Simulation summary

NaZnAs in P4/nmm / DFT-LDA / unit-cell volume: 114.2 Å³ / number of formula units Z: 2 / volume per atom: 19.03 Å³
GaAl2BP4 in Imm2 / r2SCAN meta-GGA / cell volume V: 294.4 Å³ / number of formula units Z: 2